First-principles data

At the DFT (r2SCAN) level, a-SiO₂/(B,Lu)Ox/a-HfO₂ (B:Lu = 50:50 in the interlayer) (remark: a learned potential made the glass) shows a threshold voltage shift ΔVth of -0.141 V, a thickness added by the inserted layer of 2.31 Å and an excess energy per cation over the crystalline oxide of 0.162 eV.
According to r2SCAN+rVV10, C₁₁H₈O₃ (C2/c) has a me* (DOS) of 3.3 m₀, an effective conduction band density of states (300 K) of 1.5e+20 cm⁻³, an energy separation to the next conduction band of 0.59 eV, a hole mass of 9.2 m₀, a hole density-of-states effective mass of 12 m₀ and an effective density of states in the valence band at 300 K of 9.8e+20 cm⁻³.
According to DFT (r2SCAN), the tungsten iron silicide WFeSi₂ (P2₁) has an atomic volume of 13 Å³/atom.
At the Eliashberg theory (on r2SCAN's linear response, with PBEsol's spin-orbit correction) level, intermetallic CeMg₄Rh₂ (P4₂/mnm) shows an electronic heat capacity coefficient calculated with r2SCAN, after any correction for spin-orbit interaction of 15.63 mJ/(mol K²), a r2SCAN superconducting critical temperature from the anisotropic Eliashberg equations with any spin–orbit coupling (SOC) correction applied of 0.4 K, an EPC constant λ (r2SCAN, SOC-corrected where applicable) of 0.42, a r2SCAN superconducting transition temperature from isotropic Eliashberg theory including any spin-orbit correction of 0.3 K, a defect-free London length λL calculated with r2SCAN, including the spin-orbit correction if any of 65 nm and a clean-limit coherence length (r2SCAN, with any SOC correction) of 1380 nm.
According to MACE-MPA-0 (machine-learned potential), intermetallic FeCu₂Ga₄ (I4/mmm) (-2% (100) biaxial strain) has an atomic volume of 14 Å³/atom.
At the DFT (r2SCAN) level, intermetallic MgPt₂Ga (I4/mmm) shows a real relative permittivity (n² − k²) at 633 nm of -5.0 and an imaginary relative permittivity (2nk) at 633 nm of 11.
At the DFT (r2SCAN) level, intermetallic La₃Mg₂Ga₄ (C2/m) shows a R(450 nm) of 54 %, a R(550 nm) of 54 %, a R(633 nm) of 52 % and a R(650 nm) of 52 %.
According to DFT (r2SCAN), LaSO (I4/mmm) has a lowest ω_opt(Γ) (< 0 if imaginary) of 85.47 cm^-1, a directionally averaged lattice thermal conductivity κL at 300 K of 9.185 W m⁻¹ K⁻¹, a κL perpendicular to c at 300 K of 12.03 W m⁻¹ K⁻¹, a κph ∥ c at 300 K of 3.490 W m⁻¹ K⁻¹ and a mean phonon thermal conductivity κph at 300 K, excluding phonon-isotope scattering of 9.225 W m⁻¹ K⁻¹.